Simulation summary

crystal, space group, system, functional, coefficient of the T-linear term in the electronic heat capacity [mJ/(mol K²)]
Ru₄RhNi₃, "Imm2, #44", -, PBEsol+DMFT, 30.656
NiCuSb₂, "P-3m1, #164", +1% biaxial strain in the (11-20) plane, PBEsol+DMFT, 3.932
Co₃Ge, "I4/mmm, #139", -, PBEsol+DMFT, 44.88
GdFe2Si2, I4/mmm, -, PBEsol+DMFT, 13.855